Computed values

r2SCAN meta-GGA gives La$_3$BiO$_6$ in R$\bar{3}$ an electron polaron coupling constant α of 6.73, a Fröhlich electron-phonon coupling parameter for holes of 7.26 and an average LO phonon energy of 42 meV.
PBEsol+SOC gives Ti$_2$Ru$_2$Co$_2$ZnAl in P$\bar{4}$m2 a theoretical VBM–CBM gap of 0.00 eV.
r2SCAN meta-GGA predicts that Sc$_2$Pt$_2$Sn in C2/c has an average volume of scandium atoms by Bader partitioning of 11.3 Å^3, an average volume of platinum atoms by Bader partitioning of 25.2 Å^3 and an average volume of tin atoms by Bader partitioning of 23.2 Å^3.
PBEsol+SOC gives Cu$_2$MnZrS$_4$ in Fmm2 a highest spin magnetic moment among all atomic sites of 3.958 μB and a magnitude of the largest atomic orbital magnetic moment of 0.004 μB.
r²SCAN+SOC gives p-type conduction in KCd$_4$As$_3$ in R$\bar{3}$m (remark: The undoped crystal's own electrons and holes change the coefficient by 10 μV/K or more up to 10¹⁹ per cm³ at 300 K, up to 10²⁰ at 600 K and up to 10²⁰ at 900 K, and the second set's often at heavier doping and lower temperature too. Those values, of which some even have their sign reversed, hang on the gap, and on giving electrons and holes the same relaxation time. r2SCAN usually makes a gap too narrow) a (S²σ/τ)_max at room temperature of 4.0 ×10¹⁰ W/(m K² s), a (S²σ/τ)_max at T = 600 K of 13 ×10¹⁰ W/(m K² s) and a (S²σ/τ)_max at T = 900 K of 26 ×10¹⁰ W/(m K² s).
r2SCAN meta-GGA predicts that HfFe3B2 in P6/mmm has a NN Fe–B separation of 2.12 Å and a NN Hf–B separation of 2.74 Å.
r2SCAN meta-GGA predicts that CuP in Cmcm has a theoretical VBM–CBM gap of 0.00 eV.
r2SCAN meta-GGA gives TiSi$_4$C$_5$ in I$\bar{4}$ a frequency of the lowest Γ-point optical mode (negative values denote imaginary frequencies) of 297.6 cm^-1, a mean high-frequency relative permittivity of 8.828, a direction-averaged n(0) of 2.971 and a birefringence (n$_e$ − n$_o$) of 0.002.
HSE06 hybrid DFT predicts that a nearest-neighbor N$_\text{O}$–Vac$_\text{Ga}$ pair in InGaZnO$_4$ in P2/m (compositionally ordered alloy) (remark: the host may rearrange around N_O–v_Ga(+4); N_O–v_Ga(+4) may not be converged; N_O(+5) may not be converged; the host may rearrange around v_Ga(0); v_Ga can rearrange into a lower defect) has an E$_b$ for Fermi energy at the valence band edge (positive = bound) of 5.59 eV.
r²SCAN+rVV10 gives TlI in Cmcm a bulk modulus B of 19 GPa. Measurements on it find a bulk modulus of 17.1 GPa.
r²SCAN+rVV10 predicts that CsCmTe$_2$ in P6$_3$/mmc has a formation energy relative to the convex hull of 0.0 meV per atom, a cohesive energy of the solid of 4.06 eV atom⁻¹, a density of 6.57 g/cm^3, a total magnetization of 0.00 μB per formula unit and a ΔE$_f$ with SOC of -1.562 eV atom⁻¹.
r²SCAN+U predicts that orthorhombic Li$_3$VF$_6$ has a V$_{zz}$(V) of 8.45 ×10²¹ V/m², a η$_Q$(V) of 0.68, a V NQCC (absolute value) of 10.6 MHz and a V NQR frequency ν$_{NQR}$ (highest line) of 2.17 MHz.
r2SCAN meta-GGA gives the (0001) surface plane of ScMo(PO$_4$)$_3$ in R$\bar{3}$ a surface energy per unit area of 0.64 J m-2.
strained cells' levels (r²SCAN, without spin-orbit coupling) predicts that PoSe$_2$ in P$\bar{3}$m1 (temperature: 600, bands: hse06, carriers: electrons, doping: 19) has a deformation potential Ξ of the conduction band of 5.2 eV.
HSEsol gives CuTa$_2$O$_6$ in Imm2 a theoretical VBM–CBM gap of 3.01 eV. Experimentally, CuTa2O6 (phase not stated) has a band gap of 2.4 eV (approximate).
HSE06 hybrid DFT predicts that NaAlP in C2/m has a theoretical minimum direct energy gap of 1.90 eV and a theoretical band gap including spin-orbit coupling of 0.97 eV.
r²SCAN+SOC predicts that CaBe2P2 in P-3m1 (remark: The undoped crystal's own electrons and holes change the coefficient by 10 μV/K or more up to 10¹⁸ per cm³ at 900 K, and the second set's often at heavier doping and lower temperature too. Those values hang on the gap, and on giving electrons and holes the same relaxation time. r2SCAN usually makes a gap too narrow. HSE06 gives these bands a gap of 1.36 eV) has an undoped Seebeck coefficient at 600 K of -7 μV/K and an undoped Seebeck coefficient at 900 K of -25 μV/K.
HSE06 hybrid DFT predicts that a Mg$_\text{Sc}$ center in amorphous O$_{0.6}$Sc$_{0.4}$ (averaged over sites) (remark: this method failed its lab check; a learned potential made the glass; the carrier often lies away from the defect) has an acceptor ionization energy (0/1-) of 0.95 eV and a (0/1-) acceptor level below the conduction band of 4.53 eV.
r2SCAN meta-GGA predicts that Nb$_5$Fe$_4$Si$_4$ in I4/m has a second-order elastic constant C$_{11}$ of 303 GPa, a second-order elastic constant C$_{12}$ of 142 GPa, a second-order elastic constant C$_{13}$ of 140 GPa, a second-order elastic constant C$_{33}$ of 278 GPa, a second-order elastic constant C$_{44}$ of 117 GPa and a second-order elastic constant C$_{66}$ of 118 GPa.
r²SCAN+rVV10 gives InSb$_2$S$_4$Cl in C2/m (temp. 300 K) a cubic-to-harmonic force ratio in percent at classical thermal displacements of 17, a percentage contribution of four-phonon processes to the scattering of heat-carrying phonons of 15 and a coherences' conductivity κ$_C$ as a percentage of total lattice thermal conductivity of 19.
r²SCAN shifted to the HSE06 gap gives Li$_2$Ca$_2$P$_6$O$_{18}$·8H$_2$O in P$\bar{1}$ a direct absorption edge (α = 1 μm⁻¹) of 7.79 eV, a theoretical optical absorption onset relative to E$_g$ of 0.45 eV, a direct absorption edge (α = 10 μm⁻¹) of 9.12 eV, a direct absorption coefficient at 589 nm of 0.00 per μm and an ideal solar cell efficiency for a 0.5 μm thick absorber with direct absorption only of 0.0 %.
r²SCAN+rVV10 gives CsCuHg$_2$Si$_2$Te$_6$ in P$\bar{1}$ a theoretical VBM–CBM gap of 1.04 eV.
r²SCAN+rVV10 gives NaGdSe$_2$ in R$\bar{3}$m (temp. 600 K) a Λ$_{median}$ of heat-carrying phonons of 9.5 nm, a thermal-conductivity-weighted median phonon group velocity of 1.8 km s⁻¹ and a median lifetime of heat-carrying phonons of 5.5 ps.
r²SCAN+rVV10 predicts that SrRe$_2$O$_8$ in P$\bar{3}$m1 has an in-plane (ab) hole effective mass of 26 mₑ and a hole mass parallel to the c-axis of 2.7 mₑ.
r2SCAN meta-GGA predicts that SrBiGaO$_5$ in C2/c has a Bi NQCC (absolute value) of 74.0 MHz, a Bi NQR frequency ν$_{NQR}$ (highest line) of 11.5 MHz, a V$_{zz}$(Ga) of 3.18 ×10²¹ V/m², a η$_Q$(Ga) of 0.37, a Ga NQCC (absolute value) of 13.2 MHz and a Ga NQR frequency ν$_{NQR}$ (highest line) of 6.73 MHz.
r²SCAN+U predicts that MgMn$_2$(BO$_3$)$_2$ in R$\bar{3}$ has a formation energy relative to the convex hull of 8 meV per atom and a density of 3.88 g/cm^3.
r2SCAN meta-GGA predicts that LaRhPtAl2 in P4/nmm has an average volume per atom of 19.1 A^3/atom.
HSE06 hybrid DFT predicts that a Cl$_\text{O}$ center in cubic pyrochlore Y$_2$Ge$_2$O$_7$ (at (0.42, 0.12, 0.12), Wyckoff 48f) (remark: further charges may be stable) has a (1+/1-) transition level above the valence band of 5.09 eV and a (1+/1-) transition level below the conduction band of 0.10 eV.
r2SCAN meta-GGA gives Cu2GaBSe4 in I-4 an average QTAIM charge of Cu of 0.41 e, an average QTAIM charge of Ga of 1.05 e, an average QTAIM charge of B of 0.80 e and an average QTAIM charge of Se of -0.67 e.
r2SCAN meta-GGA gives Ti$_3$V$_2$P$_3$ in P6$_3$/mcm a NN Ti–P separation of 2.44 Å and a d$_{NN}$(V–V) of 2.46 Å.
r2SCAN meta-GGA gives HfMn3Pt12 in P4/mmm a d ln μ/d ln V of the magnetic moment μ of 0.43 and a bulk modulus (K) of 232 GPa.
r2SCAN meta-GGA predicts that Cu2Si2AsP3 in C2 has a centre of gravity of the occupied As 4p states with respect to the Fermi energy of -3.25 eV, a per-atom electron population of the occupied P(3p) states of 3.8 and a centre of gravity of the occupied P 3p states with respect to the Fermi energy of -3.60 eV.